| compound | symmetry | theory | remark | direct absorption onset at α = 1 μm⁻¹ [eV] | calculated E_onset − E_g [eV] | direct absorption onset at α = 10 μm⁻¹ [eV] | linear absorption coefficient (direct transitions, 589 nm) [per μm] | η_max of an ideal 0.5 μm thick solar cell (direct transitions only) [%] |
|---|---|---|---|---|---|---|---|---|
| K3Zr(SO4)F5·H2O | P21/c, monoclinic | r²SCAN shifted to the HSE06 gap | - | 7.30 | 0.00 | 8.95 | 0.00 | 0.0 |
| Na3ScSi2O7 | Pnma | r²SCAN shifted to the HSE06 gap | - | 6.39 | 0.89 | 6.86 | 0.00 | 0.0 |
| CeSc(BO3)2 | R-3, rhombohedral | r²SCAN+U shifted to the HSE06 gap | - | 6.27 | 1.58 | 7.45 | 0.00 | 0.0 |
| Ba2Cu7(AsO4)6 | P-1 | r²SCAN shifted to the HSE06 gap | - | 3.68 | 0.06 | 4.05 | 0.00 | 0.5 |
| Cs6Dy21S34Cl | C2/m, monoclinic | r²SCAN+rVV10 shifted to the HSE06 gap | 4f levels left out | 3.18 | 0.43 | 3.61 | 0.00 | 3.1 |
| silver gallium aluminum sulfide (AgGaAl4S8) | P-42m, tetragonal | r²SCAN shifted to the HSE06 gap | - | 3.37 | 0.37 | 4.71 | 0.00 | 1.5 |
| natrochalcite-type NaNi2Mo2O10H3 | - | r²SCAN+U shifted to the HSE06 gap | - | 4.56 | 0.12 | 4.80 | 0.00 | 0.0 |
| Cs4V2O3(SO4)4 | P-1 | r²SCAN shifted to the HSE06 gap | - | 3.40 | 0.01 | 3.84 | 0.00 | 0.7 |
| barium cadmium zinc fluoride (BaCdZn2F8) | P-1, triclinic | r²SCAN shifted to the HSE06 gap | - | 6.82 | 0.71 | 7.43 | 0.00 | 0.0 |
| rubidium silver carbide (RbAgC2) | P4/mmm, tetragonal | r²SCAN shifted to the HSE06 gap | - | 3.76 | 0.15 | 3.91 | 0.00 | 0.3 |
| rhombohedral chromic chloride | - | r²SCAN+U+rVV10 shifted to the HSE06 gap | - | 3.95 | 0.07 | 4.10 | 0.00 | 0.0 |
| thallium calcium iodide (TlCaI3) | Cmcm, orthorhombic | r²SCAN shifted to the HSE06 gap + SOC | - | 3.79 | 0.10 | 4.06 | 0.00 | 0.3 |